First-principles data

Q: What does r2SCAN+rVV10 give for amorphous Se-Ge-As (26 at.% Ge and 15 at.% As, balance Se) (remark: a learned potential made the glass)?
A: The harmonic lattice specific heat C_V at 500 K is 0.318 kJ/(kg K) and the harmonic lattice specific heat C_V at 600 K is 0.320 kJ/(kg K).

Task: estimate the r2SCAN+rVV10 result for amorphous titanium hafnium lutetium oxide (Ti0.62Hf0.24Lu0.14O1.93) (remark: a learned potential made the glass).
Answer: harmonic lattice specific heat C_V at 100 K 0.161 kJ/(kg K), harmonic lattice specific heat C_V at 150 K 0.254 kJ/(kg K), harmonic lattice specific heat C_V at 200 K 0.328 kJ/(kg K), harmonic lattice specific heat C_V at 250 K 0.383 kJ/(kg K), harmonic lattice specific heat C_V at 300 K 0.424 kJ/(kg K) and harmonic lattice specific heat C_V at 400 K 0.476 kJ/(kg K)

Task: estimate the r2SCAN+rVV10 result for amorphous silicon calcium zirconium oxide (Si0.62Ca0.29Zr0.09O1.71) (remark: a learned potential made the glass).
Answer: harmonic lattice specific heat C_V at 100 K 0.267 kJ/(kg K), harmonic lattice specific heat C_V at 150 K 0.410 kJ/(kg K), harmonic lattice specific heat C_V at 200 K 0.522 kJ/(kg K), harmonic lattice specific heat C_V at 250 K 0.612 kJ/(kg K), harmonic lattice specific heat C_V at 300 K 0.685 kJ/(kg K) and harmonic lattice specific heat C_V at 400 K 0.791 kJ/(kg K)

Q: What does r2SCAN+rVV10 give for amorphous Se-Sb (32 at.% Sb, balance Se)?
A: The harmonic lattice specific heat C_V at 100 K is 0.206 kJ/(kg K), the harmonic lattice specific heat C_V at 150 K is 0.236 kJ/(kg K), the harmonic lattice specific heat C_V at 200 K is 0.249 kJ/(kg K), the harmonic lattice specific heat C_V at 250 K is 0.256 kJ/(kg K), the harmonic lattice specific heat C_V at 300 K is 0.260 kJ/(kg K) and the harmonic lattice specific heat C_V at 400 K is 0.264 kJ/(kg K).

Q: What does r2SCAN+rVV10 give for amorphous Te-Ge-As (27 at.% Ge and 20 at.% As, balance Te) (remark: a learned potential made the glass)?
A: The harmonic lattice specific heat C_V at 100 K is 0.186 kJ/(kg K), the harmonic lattice specific heat C_V at 150 K is 0.213 kJ/(kg K), the harmonic lattice specific heat C_V at 200 K is 0.225 kJ/(kg K), the harmonic lattice specific heat C_V at 250 K is 0.232 kJ/(kg K), the harmonic lattice specific heat C_V at 300 K is 0.235 kJ/(kg K) and the harmonic lattice specific heat C_V at 400 K is 0.239 kJ/(kg K).

Q: What does r2SCAN+rVV10 give for amorphous titanium tantalum aluminum oxide (Ti0.49Ta0.31Al0.2O2.055) (remark: a learned potential made the glass)?
A: The harmonic lattice specific heat C_V at 100 K is 0.171 kJ/(kg K), the harmonic lattice specific heat C_V at 150 K is 0.270 kJ/(kg K), the harmonic lattice specific heat C_V at 200 K is 0.351 kJ/(kg K), the harmonic lattice specific heat C_V at 250 K is 0.413 kJ/(kg K), the harmonic lattice specific heat C_V at 300 K is 0.461 kJ/(kg K) and the harmonic lattice specific heat C_V at 400 K is 0.524 kJ/(kg K).

Task: estimate the r2SCAN+rVV10 result for amorphous Te-Ge-Se (20 at.% Ge and 8 at.% Se, balance Te) (remark: a learned potential made the glass).
Answer: harmonic lattice specific heat C_V at 100 K 0.178 kJ/(kg K), harmonic lattice specific heat C_V at 150 K 0.198 kJ/(kg K), harmonic lattice specific heat C_V at 200 K 0.207 kJ/(kg K), harmonic lattice specific heat C_V at 250 K 0.212 kJ/(kg K), harmonic lattice specific heat C_V at 300 K 0.215 kJ/(kg K) and harmonic lattice specific heat C_V at 400 K 0.218 kJ/(kg K)

Task: estimate the r2SCAN+rVV10 result for amorphous HfZrAlON (16.5 at.% Hf, 12.9 at.% Zr, 6.4 at.% Al, 55.9 at.% O and 8.3 at.% N) (remark: a learned potential made the glass).
Answer: harmonic lattice specific heat C_V at 100 K 0.136 kJ/(kg K), harmonic lattice specific heat C_V at 150 K 0.210 kJ/(kg K), harmonic lattice specific heat C_V at 200 K 0.270 kJ/(kg K), harmonic lattice specific heat C_V at 250 K 0.315 kJ/(kg K), harmonic lattice specific heat C_V at 300 K 0.348 kJ/(kg K) and harmonic lattice specific heat C_V at 400 K 0.391 kJ/(kg K)

Task: estimate the r2SCAN+rVV10 result for amorphous Ti62Mg38 oxide (remark: a learned potential made the glass).
Answer: harmonic lattice specific heat C_V at 500 K 0.886 kJ/(kg K) and harmonic lattice specific heat C_V at 600 K 0.919 kJ/(kg K)

Q: What does r2SCAN+rVV10 give for amorphous Zn42Sn27Ge18Al13 oxide (remark: a learned potential made the glass)?
A: The harmonic lattice specific heat C_V at 100 K is 0.199 kJ/(kg K), the harmonic lattice specific heat C_V at 150 K is 0.293 kJ/(kg K), the harmonic lattice specific heat C_V at 200 K is 0.367 kJ/(kg K), the harmonic lattice specific heat C_V at 250 K is 0.424 kJ/(kg K), the harmonic lattice specific heat C_V at 300 K is 0.466 kJ/(kg K) and the harmonic lattice specific heat C_V at 400 K is 0.522 kJ/(kg K).

Task: estimate the r2SCAN+rVV10 result for amorphous Ge-Te-As (36 at.% Te and 20 at.% As, balance Ge) (remark: a learned potential made the glass).
Answer: harmonic lattice specific heat C_V at 100 K 0.197 kJ/(kg K), harmonic lattice specific heat C_V at 150 K 0.230 kJ/(kg K), harmonic lattice specific heat C_V at 200 K 0.245 kJ/(kg K), harmonic lattice specific heat C_V at 250 K 0.253 kJ/(kg K), harmonic lattice specific heat C_V at 300 K 0.258 kJ/(kg K) and harmonic lattice specific heat C_V at 400 K 0.262 kJ/(kg K)

Q: What does r²SCAN give for amorphous W76Ni24 (remark: a learned potential made the glass; some cells are partly ordered)?
A: The harmonic lattice specific heat C_V at 100 K is 0.110 kJ/(kg K), the harmonic lattice specific heat C_V at 150 K is 0.135 kJ/(kg K), the harmonic lattice specific heat C_V at 200 K is 0.145 kJ/(kg K), the harmonic lattice specific heat C_V at 250 K is 0.151 kJ/(kg K), the harmonic lattice specific heat C_V at 300 K is 0.154 kJ/(kg K) and the harmonic lattice specific heat C_V at 400 K is 0.158 kJ/(kg K).